Q: What does HISS+SOC give for Cl2La2SSe in No. 31?
A: The unit cell volume (Z = 2) is 293.0 Å³.

Task: estimate the PBE0 result for AgTi2 in No. 139.
Answer: unit cell volume (6 atoms) 102.5 Å³